{"formula": "BiCdCl₆Li", "sg": "P312", "xc": "r2SCAN+rVV10", "electron effective mass m* [m_e]": 0.56}